DFT results

1. inverse spinel Zn₂SnO₄ (Imma): HSE06 (remark: or more) min[E_CB2(k) − E_CB1(k)] for k near the CBM (HSE06) 3.00 eV